First-principles data

trigonal LiDyTe$_{2}$ in P$\bar{3}$m1 by r²SCAN+rVV10 -> formation enthalpy -1.53 eV per atom
orthorhombic SrCaSi(100)/tetragonal BaHI(001) heterointerface by r²SCAN+rVV10 with HSE06 band edges -> valence band discontinuity ΔE$_{v}$ (positive if higher in SrCaSi) 3.35 eV, conduction band discontinuity ΔE$_{c}$ (positive if higher in SrCaSi) 0.699 eV
triclinic C$_{11}$H$_{18}$EuI$_{2}$N$_{4}$O$_{3}$ in P$\bar{1}$ by r²SCAN+rVV10 -> mean atoms-in-molecules (AIM) basin volume for N 14.1 Å3, mean atoms-in-molecules (AIM) basin volume for H 5.9 Å3, mean atoms-in-molecules (AIM) basin volume for Eu 17.7 Å3, mean atoms-in-molecules (AIM) basin volume for C 9.5 Å3, mean atoms-in-molecules (AIM) basin volume for O 14.8 Å3, mean atoms-in-molecules (AIM) basin volume for I 54.1 Å3
cubic Ba$_{2}$TlVO$_{6}$ in Fm$\bar{3}$m by HSE06 -> theoretical density 7.532 g cm⁻³, average nearest-neighbor distance ⟨d$_{NN}$⟩ 2.116 Å, a-axis lattice constant 8.203 Å, average of the 6 shortest interatomic distances from the V site 1.875 Å
TlNpO3(TeO3) in P1 by r2SCAN -> average volume per atom 19.0 Å3/atom
rhombohedral ScMoO$_{2}$ in R$\bar{3}$m by HSE06 -> N(E) within ~0.2 eV of E$_{F}$ 0.359 states/eV per atom, ⟨v$_{F}$⟩ 6.248 10⁵ m/s
C8H13I2NO in P21 by r²SCAN+rVV10 -> magnitude of e²qQ/h at the N site 1.10 MHz, highest zero-field quadrupole resonance frequency of the N nuclei 1.08 MHz
lithium sodalite (Li$_{4}$Al$_{3}$Si$_{3}$O$_{12}$Cl) by r2SCAN -> index of refraction (n) 1.537
tetragonal Ni$_{6}$IrZn in P4/mmm by r2SCAN -> absorption cross section per unit volume of a small sphere in water from 400 to 700 nm 13 μm²/μm³, absorption cross section per unit volume of a small sphere in water from 700 to 1350 nm 2.9 μm²/μm³
cubic Ba$_{2}$LuAsO$_{6}$ in Fm$\bar{3}$m by TASK (remark: doubtful) -> hole eff. mass (directional harmonic avg.) 1.322 m₀
α-tungsten monoboride by r2SCAN -> theoretical density 15.63 g cm⁻³, average nearest-neighbor distance ⟨d$_{NN}$⟩ 2.102 Å, a-axis lattice constant 3.129 Å, unit-cell parameter c 16.89 Å, average of the 7 shortest interatomic distances from the W site 2.348 Å [experiment: density 16 g/cm³ (δ, tetragonal), a = 3.115, c = 16.92 Å (α-MoB type, tetragonal)]
monoclinic Sr$_{2}$Cu$_{2}$S$_{3}$(001) surface in C2/m, terminated by S over Cu, from the bulk band edges by r2SCAN -> E$_{vac}$ − E$_{CBM}$ 3.07 eV
L10 NbIr by N12 -> wavenumber of the lowest-lying optical phonon at the Brillouin zone centre (negative if imaginary) 144.8 1/cm
orthorhombic (H$_{3}$O)LiSO$_{4}$ in Pna2$_{1}$ by r2SCAN -> bandgap (r2SCAN, SOC not included) 6.46 eV
AsSF in P21/m, Cl on S's site, in the growth that favours it most by r²SCAN+rVV10 with HSE06 band edges -> formation energy with the Fermi level at midgap 1.24 eV
B1 rubidium iodide by r2SCAN -> theoretical density 3.48 g cm⁻³, E$_{coh}$ per atom 2.73 eV per atom [experiment: density 3.55 g/cm³ (cubic, 298 K), cohesive energy 125 kcal/mol (six-coordinate structure)]
monoclinic AsS$_{2}$ in C2, two-dimensional (2D) nanosheet, 1 monolayer by HISS -> surface ionisation energy 6.68 eV
Au2Al7N7 in P3m1 by r2SCAN -> theoretical density 6.16 g cm⁻³, energy relative to the most stable decomposition products 120 meV/atom, E$_{coh}$ per atom 5.40 eV per atom, density of states at the Fermi level 0.04 per eV per atom
tetragonal MgCdSe$_{2}$ in P$\bar{4}$m2, temperature: 300, mass of: Mg, mass: 112.4 by Boltzmann equation in r²SCAN+rVV10, with Mg's mass set to 112.4 -> Tr(κ$_{ph}$)/3 at room temperature from the phonon Boltzmann equation at the r2SCAN level, with one atomic species assigned a different mass 8.28 W/m·K, phonon thermal conductivity κ$_{ph}$ in the highest-κ direction at room temperature, from the Boltzmann equation with r2SCAN and a modified mass for one element 8.39 W/m·K, lattice thermal conductivity along the least conductive direction at room temperature (BTE, r2SCAN, one element's atomic mass modified) 8.06 W/m·K, r2SCAN-BTE phonon thermal conductivity anisotropy factor (highest/lowest direction) at room temperature after changing the atomic mass of one element 1.04, mean phonon thermal conductivity of the isotopically pure crystal at room temperature from the Boltzmann transport equation in r2SCAN, with the mass of one element altered 8.56 W/m·K, mean phonon Γ/ω at room temperature (r2SCAN BTE, atomic mass of one species altered) 2.05 %
Nb4VC2N3 in Amm2, neutral V vacancy, 50-atom cell, from the pure elements by SevenNet-l3i5 (machine-learned potential) -> defect formation enthalpy ΔH$_{f}$ 4.05 eV
rhombohedral Sn$_{6}$Si$_{3}$Ge in R3m, at 6 GPa by PET-OMAD-S (machine-learned potential) -> average volume per atom 26.1 Å3/atom
monoclinic Pt$_{8}$Ga$_{2}$Ge in C2/m by r2SCAN -> imaginary part of the interband dielectric function at 0.5 eV 81, imaginary part of the interband dielectric function at 0.75 eV 55, imaginary part of the interband dielectric function at 1 eV 47, imaginary part of the interband dielectric function at 1.25 eV 37, imaginary part of the interband dielectric function at 1.5 eV 28, imaginary part of the interband dielectric function at 2 eV 21
monoclinic Ra$_{2}$Cu$_{2}$NpSe$_{5}$ in C2/m by r²SCAN+rVV10 -> calculated minimum direct band gap 0.74 eV, calculated band-gap energy (incl. SOC) 0.41 eV
tetragonal CaYSe$_{2}$ in P4/mmm by PBEsol -> θ$_{D}$ from elastic constants 337.0 K